WRu4 [I4/m] was studied in hybrid DFT (HSE06), where its conventional cell volume equals 138.0 Å³, its number of formula units Z equals 2 and its volume per atom equals 13.80 Å³.

YGa$_{3}$N$_{4}$ [Pmm2] was studied in r²SCAN+D3(BJ), where its conventional cell volume equals 101.8 Å³ and its number of formula units Z equals 1.

Within DFT (PBE), Bi$_{2}$Se$_{3}$ (dibismuth triselenide) [Pnma] is found to have a conventional cell volume of 614.3 Å³ and a number of atoms in the cell of 20.

CsKS [F-43m] was studied in mBEEF, where its conventional cell volume equals 491.2 Å³ and its number of formula units Z equals 4.

Within MACE-MPA-0 (machine-learned potential), Ag$_{2}$PdSn [Pm] is found to have a conventional cell volume of 146.9 Å³, a number of formula units Z of 2 and a volume per atom of 18.36 Å³.

IrRhCdAl [F-43m] was studied in DFT (r2SCAN), where its conventional cell volume (Z = 4) equals 238.1 Å³.

In$_{4}$NP$_{2}$As [Cm] was studied in N12, where its conventional cell volume (16 atoms) equals 366.5 Å³ and its volume per atom equals 22.91 Å³.

CoSO$_{4}$ (cobaltous sulfate) [I-4] was studied in r²SCAN+U, where its conventional cell volume equals 183.8 Å³ and its number of formula units Z equals 2.

Bi$_{2}$InAlSe$_{6}$ [R3m] was studied in optB86b-vdW, where its conventional cell volume (hexagonal axes) equals 783.6 Å³, its number of formula units Z equals 3 and its volume per atom equals 26.12 Å³.

Within r²SCAN+U, SrFe2O5 [Pmc21] is found to have a conventional cell volume (Z = 2) of 229.6 Å³.

B20 chromium monogermanide [P2$_{1}$3] was studied in hybrid DFT (HSE06) (remark: doubtful: the cell isn't fully relaxed), where its conventional cell volume equals 111.2 Å³ and its number of formula units Z equals 4.

Within DFT (PBEsol), LiBiV4O12 [P-1] is found to have a conventional cell volume of 212.0 Å³, a number of formula units Z of 1 and a volume per atom of 11.78 Å³.

Within PET-OMat-S (machine-learned potential), KVCl6 [F-43m] is found to have a conventional cell volume of 986.1 Å³ and a number of atoms in the cell of 32.

ZrPd$_{2}$Si$_{2}$ [Cmc2$_{1}$] was studied in DFT (r2SCAN), where its conventional cell volume equals 316.6 Å³, its number of formula units Z equals 4 and its volume per atom equals 15.83 Å³.

GeHf$_{5}$N$_{8}$ [Pm] was studied in PET-OMat-S+D3(BJ) (machine-learned potential), where its conventional cell volume equals 212.5 Å³, its number of formula units Z equals 1 and its volume per atom equals 15.18 Å³.

Within rev-vdW-DF2, WSe$_{2}$ (tungsten(IV) selenide) [Pa-3] is found to have a conventional cell volume (Z = 4) of 239.7 Å³.

Within MACE-MPA-0 (machine-learned potential), tetragonal VIr is found to have a conventional cell volume of 27.64 Å³, a number of atoms in the cell of 2 and a volume per atom of 13.82 Å³.

rhombohedral yttrium oxide fluoride [R-3m] was studied in DFT (PBE), where its conventional cell volume (hexagonal axes) equals 241.4 Å³ and its number of formula units Z equals 6.

MgCd$_{2}$ZnO$_{4}$ [Amm2] was studied in DFT (LDA), where its conventional cell volume equals 214.9 Å³, its number of formula units Z equals 2 and its volume per atom equals 13.43 Å³.

BeSiO$_{3}$ [P4$_{1}$22] was studied in DFT (r2SCAN), where its conventional cell volume (Z = 4) equals 234.0 Å³.

RbNaZrF6 [P3m1] was studied in DFT (PBEsol), where its conventional cell volume (Z = 1) equals 148.1 Å³.

Within DFT (r2SCAN), Li$_{2}$AgSnF$_{8}$ [Cmmm] is found to have a conventional cell volume (24 atoms) of 293.3 Å³.

Within DFT (LDA), diamond cubic elemental tin is found to have a conventional cell volume (8 atoms) of 269.4 Å³ and a volume per atom of 33.68 Å³.

HfZrSb [C2/c] was studied in DFT (r2SCAN), where its conventional cell volume equals 535.1 Å³ and its number of atoms in the cell equals 24.